Simulation summary

According to r2SCAN+rVV10, C12H16AgClN4O6 (space group P-421c) has a field gradient Vzz (Cl) of -0.026 ×10²¹ V/m², a field gradient's asymmetry (Cl) of 0.00, a quadrupole coupling size (Cl) of 0.051 MHz and a highest NQR line (Cl) of 0.025 MHz.
According to r2SCAN+rVV10, C4H14Cl4CuN2 (space group P21/c) has a field gradient Vzz (N) of 1.49 ×10²¹ V/m², a field gradient's asymmetry (N) of 0.31, a quadrupole coupling size (N) of 0.736 MHz, a highest NQR line (N) of 0.609 MHz, a field gradient Vzz (Cu) of -9.68 ×10²¹ V/m² and a field gradient's asymmetry (Cu) of 0.08.
According to r2SCAN+rVV10, tetragonal Cs4HTeBr (space group I4mm, tetragonal) has a field gradient Vzz (Br) of -1.49 ×10²¹ V/m², a field gradient's asymmetry (Br) of 0.00, a quadrupole coupling size (Br) of 11.1 MHz and a highest NQR line (Br) of 5.54 MHz.
At the r2SCAN+rVV10 level, Cs2Ag3Br5 (space group C2/m) shows a field gradient Vzz (Cs) of 3.51 ×10²¹ V/m², a field gradient's asymmetry (Cs) of 0.98, a quadrupole coupling size (Cs) of 0.291 MHz and a highest NQR line (Cs) of 0.056 MHz.